Computed values

Ba2O3Pd in Immm; DFT (r2SCAN); number of electrons in occupied 5p states per Ba atom 5.8; Ba 5p-band center vs. VBM (occupied states) -11.68 eV; number of electrons in occupied 4d states per Pd atom 8.6; Pd 4d-band center vs. VBM (occupied states) -2.73 eV; number of electrons in occupied 2p states per O atom 5.2; O 2p-band center vs. VBM (occupied states) -2.57 eV
FeGe2Rh in Pmc21; DFT (r2SCAN); number of electrons in occupied 4p states per Ge atom 2.8; germanium 4p band centre (filled states only, Fermi level at zero) -3.81 eV
AsKMn in P4/nmm; r2SCAN+rVV10; number of electrons in occupied 4p states per As atom 4.6; As 4p-band center vs. VBM (occupied states) -2.28 eV
CuF8Hg2Ni in P-1; r2SCAN+U; number of electrons in occupied 3d states per Cu atom 9.1; Cu 3d-band center vs. VBM (occupied states) -3.10 eV; number of electrons in occupied 5d states per Hg atom 9.9; Hg 5d-band center vs. VBM (occupied states) -3.89 eV; number of electrons in occupied 3d states per Ni atom 8.1; Ni 3d-band center vs. VBM (occupied states) -1.66 eV